the Ge–AlPSb (Sb content 25%) heterointerface on a (110) GaAs substrate was studied in HSE06 + SOC (remark: this method failed a lab check: barrier for electrons), where its electron barrier from the first layer into the second equals -0.216 eV. the InGaAs (In content 25%)–Al₀.₁₂₅Ga₀.₈₇₅As₀.₉₃₇₅Sb₀.₀₆₂₅ heterointerface on a (001) GaAs substrate was studied in HSE06 + SOC, where its electron barrier from the first layer into the second equals 0.292 eV, its hole barrier from the first layer into the second equals 0.0677 eV, its computed first layer's gap equals 0.950 eV and its computed second layer's gap equals 1.31 eV. Within HSE06 + SOC, the In₀.₆₈₇₅Al₀.₂₅Ga₀.₀₆₂₅As–Al₀.₀₆₂₅Ga₀.₉₃₇₅As₀.₀₆₂₅Sb₀.₉₃₇₅ heterointerface on a (001) InP substrate is found to have an electron barrier from the first layer into the second of 0.667 eV, a hole barrier from the first layer into the second of -0.865 eV, a computed first layer's gap of 0.911 eV and a computed second layer's gap of 0.713 eV. Within HSE06 + SOC, the AlGaAs (Al content 12.5%)–Ge heterointerface on a (110) GaAs substrate (remark: this method failed a lab check: barrier for electrons) is found to have an electron barrier from the first layer into the second of -0.055 eV. the AlGaAs (Al content 50%)–InGaP (In content 31.25%) heterointerface on a (001) GaAs substrate was studied in HSE06 + SOC, where its electron barrier from the first layer into the second equals -0.123 eV, its hole barrier from the first layer into the second equals 0.127 eV, its computed first layer's gap equals 1.956 eV and its computed second layer's gap equals 1.960 eV. the InAlP (In content 75%)–InGaAs (In content 43.75%) heterointerface on a (110) In₀.₄₃₇₅Ga₀.₅₆₂₅As substrate was studied in HSE06 + SOC, where its electron barrier from the first layer into the second equals -0.547 eV, its hole barrier from the first layer into the second equals -0.546 eV, its computed first layer's gap equals 1.80 eV and its computed second layer's gap equals 0.708 eV. AlN/In0.0625Al0.8125Ga0.125N on Al0.5625Ga0.4375N(0001) was studied in HSE06 + SOC, where its electron barrier from the first layer into the second equals -0.622 eV, its computed first layer's gap equals 5.39 eV and its computed second layer's gap equals 4.68 eV. Within HSE06 + SOC, the AlAsSb (Sb content 62.5%)–InAsSb (Sb content 43.75%) heterointerface on a (001) GaSb substrate (remark: a layer has next to no gap) is found to have an electron barrier from the first layer into the second of -0.910 eV, a hole barrier from the first layer into the second of -0.378 eV, a computed first layer's gap of 1.326 eV and a computed second layer's gap of 0.039 eV. Within HSE06 + SOC, the In₀.₂₅Al₀.₆₈₇₅Ga₀.₀₆₂₅As–GaAs heterointerface on a (001) GaAs substrate is found to have an electron barrier from the first layer into the second of -0.199 eV, a hole barrier from the first layer into the second of -0.289 eV, a computed first layer's gap of 1.792 eV and a computed second layer's gap of 1.304 eV. the AlGaN (Al content 31.25%)–AlGaN (Al content 50%) heterointerface on a (0001) GaN substrate was studied in HSE06 + SOC, where its electron barrier from the first layer into the second equals 0.233 eV, its computed first layer's gap equals 3.795 eV and its computed second layer's gap equals 4.121 eV. ZnSe/ZnS0.625Te0.375 on ZnSe(001) was studied in HSE06 + SOC, where its electron barrier from the first layer into the second equals 0.138 eV, its hole barrier from the first layer into the second equals -0.431 eV, its computed first layer's gap equals 2.323 eV and its computed second layer's gap equals 2.031 eV. Within HSE06 + SOC, GaAs/Al0.75Ga0.25As0.625P0.375 on GaAs(110) is found to have an electron barrier from the first layer into the second of 0.111 eV, a hole barrier from the first layer into the second of 0.561 eV, a computed first layer's gap of 1.304 eV and a computed second layer's gap of 1.977 eV. the In₀.₃₇₅Ga₀.₆₂₅As₀.₈₁₂₅Sb₀.₁₈₇₅–AlAsSb (Sb content 93.75%) heterointerface on a (001) GaSb substrate was studied in HSE06 + SOC, where its electron barrier from the first layer into the second equals 1.231 eV, its hole barrier from the first layer into the second equals 0.185 eV, its computed first layer's gap equals 0.085 eV and its computed second layer's gap equals 1.502 eV. Within HSE06 + SOC, the GaAs–InAlP (In content 87.5%) heterointerface on a (001) GaAs substrate is found to have an electron barrier from the first layer into the second of 0.018 eV, a hole barrier from the first layer into the second of 0.394 eV, a computed first layer's gap of 1.304 eV and a computed second layer's gap of 1.716 eV. Within a dielectric-dependent hybrid + SOC, CaSnO3/BiGa0.5In0.5O3 on SrHf0.25Ti0.75O3(001) (remark: this method failed a lab check: barrier for electrons) is found to have an electron barrier from the first layer into the second of 0.229 eV. the AlGaSb (Al content 81.25%)–AlGaSb (Al content 18.75%) heterointerface on a (001) GaSb substrate was studied in HSE06 + SOC, where its electron barrier from the first layer into the second equals -0.293 eV, its hole barrier from the first layer into the second equals -0.279 eV, its computed first layer's gap equals 1.371 eV and its computed second layer's gap equals 0.800 eV. Within a dielectric-dependent hybrid + SOC, KNbO3/BiScO3 on BiScO3(001) (remark: this method failed a lab check: barrier for electrons) is found to have an electron barrier from the first layer into the second of 1.128 eV. the PbHf₀.₅Ti₀.₅O₃–LaAl₀.₅Sc₀.₅O₃ heterointerface on a (001) PbHf₀.₅Ti₀.₅O₃ substrate was studied in a dielectric-dependent hybrid + SOC (remark: this method failed a lab check: barrier for electrons), where its electron barrier from the first layer into the second equals 1.928 eV. the InAsSb (Sb content 18.75%)–AlSb heterointerface on a (001) GaSb substrate was studied in HSE06 + SOC, where its electron barrier from the first layer into the second equals 1.335 eV, its hole barrier from the first layer into the second equals 0.010 eV, its computed first layer's gap equals 0.111 eV and its computed second layer's gap equals 1.456 eV. the SiGe (Ge content 65.625%)–SiSn (Sn content 9.375%) heterointerface on a (001) Ge substrate was studied in HSE06 + SOC, where its electron barrier from the first layer into the second equals -0.397 eV and its computed first layer's gap equals 0.737 eV. SrTiO3/NaTa0.25Sb0.75O3 on NaTa0.25Sb0.75O3(001) was studied in a dielectric-dependent hybrid + SOC (remark: this method failed a lab check: barrier for electrons), where its electron barrier from the first layer into the second equals 0.034 eV. Within HSE06 + SOC, the InGaAs (In content 25%)–In₀.₁₈₇₅Al₀.₃₁₂₅Ga₀.₅As₀.₄₃₇₅P₀.₅₆₂₅ heterointerface on a (001) In₀.₂₅Al₀.₇₅As substrate is found to have an electron barrier from the first layer into the second of 0.572 eV, a hole barrier from the first layer into the second of 0.299 eV, a computed first layer's gap of 0.860 eV and a computed second layer's gap of 1.73 eV. the ZnCdSe (Zn content 37.5%)–Cd₀.₄₃₇₅Mg₀.₅₆₂₅S₀.₄₃₇₅Se₀.₅₆₂₅ heterointerface on a (001) InP substrate was studied in HSE06 + SOC, where its electron barrier from the first layer into the second equals 0.453 eV, its hole barrier from the first layer into the second equals 0.663 eV, its computed first layer's gap equals 1.62 eV and its computed second layer's gap equals 2.73 eV. Within HSE06 + SOC, the Zn₀.₅₆₂₅Mg₀.₄₃₇₅S₀.₆₈₇₅Se₀.₃₁₂₅–GeSn (Sn content 12.5%) heterointerface on a (110) In₀.₅Al₀.₅P substrate (remark: this method failed a lab check: barrier for electrons) is found to have an electron barrier from the first layer into the second of -0.282 eV.